Calculations on the (110) face of AgGaSe2 [No. 31] (top layer Ga (out of GaSe), then Se (out of GaSe) and Se) with r²SCAN+rVV10 yield a change in distance of the outermost Ga atoms from the slab midplane on relaxation of -1.97 Å.
Calculations on Rb3Ag2CaF9 [P-3m1] with r2SCAN yield a m* of holes parallel to the (001) plane of 1.9 m0 and a hole mass parallel to the c-axis of 13 m0.